| crystal | space group | method | Drude plasma frequency [eV] | root mean square (RMS) electron velocity on the Fermi surface [×10⁵ m/s] | product of resistivity and mean free path [×10⁻¹⁶ Ω m²] | minimum plasma frequency [eV] | ωp,max [eV] | ρ0λ along the best axis [×10⁻¹⁶ Ω m²] |
|---|---|---|---|---|---|---|---|---|
| Pt7Zn12 | Pbam | r2SCAN meta-GGA | 5.71 | 8.73 | 13.9 | 5.64 | 5.77 | 13.1 |